| Formula | Space group | Theory | Result |
|---|---|---|---|
| O$_8$Si$_3$W | Immm | r2SCAN meta-GGA | calculated density 6.303 g cm⁻³; average nearest-neighbor distance 1.797 Å; cell parameter a 5.704 Å; length of lattice vector b 5.945 Å; unit-cell parameter c 6.155 Å; mean bond length between the Si site and its 6 nearest neighbours 1.812 Å |
| TiFe4Zn | F-43m | r2SCAN meta-GGA | calculated density 7.22 g cm⁻³ |